{"compound": "F₄K₃Nb₈O₁₀", "space_group": "P4mm, no. 99", "method": "r2SCAN meta-GGA", "density [g/cm³]": 4.87, "energy above competing phases [meV/atom]": 33, "cohesive energy [eV/atom]": 6.06, "states at Fermi level [per eV per atom]": 0.23}
{"compound": "CeCo₄Mn", "space_group": "F4̄3m, no. 216", "method": "r2SCAN meta-GGA", "density [g/cm³]": 8.50, "energy above competing phases [meV/atom]": 82, "cohesive energy [eV/atom]": 4.41, "states at Fermi level [per eV per atom]": 1.56}
{"compound": "NbGe", "space_group": "Pnma", "method": "r2SCAN meta-GGA", "density [g/cm³]": 8.24, "cohesive energy [eV/atom]": 5.43, "states at Fermi level [per eV per atom]": 0.74}
{"compound": "HMn₂O₄", "space_group": "Pm, no. 6", "method": "r2SCAN+U", "density [g/cm³]": 4.62, "energy above competing phases [meV/atom]": 3}
{"compound": "CdGa₁₆Se₁₆Sr₇Te₁₆", "space_group": "P2, no. 3", "method": "HSEsol", "density [g/cm³]": 5.22, "energy above competing phases [meV/atom]": 40}
{"compound": "Pb₂V", "space_group": "P6₂22, no. 180", "method": "r2SCAN meta-GGA", "remark": "not the ground state", "density [g/cm³]": 10.33, "mean distance to the nearest neighbour [Å]": 3.172, "lattice constant a [Å]": 5.617, "lattice constant c [Å]": 8.215, "mean distance from the Pb site to its 10 nearest neighbours [Å]": 3.221}
{"compound": "Pb2SeS", "space_group": "P-3m1", "system": "3 + 3 superlattice", "method": "r2SCAN meta-GGA", "density [g/cm³]": 7.778, "mean distance to the nearest neighbour [Å]": 3.031, "lattice constant a [Å]": 4.296, "lattice constant c [Å]": 21.05, "mean distance from S to its 6 nearest neighbours [Å]": 3.002, "mean distance from Se to its 6 nearest neighbours [Å]": 3.075}
{"compound": "amorphous Sb39Ge21Se40", "method": "r2SCAN+rVV10", "remark": "a learned potential made the glass", "density [g/cm³]": 5.34}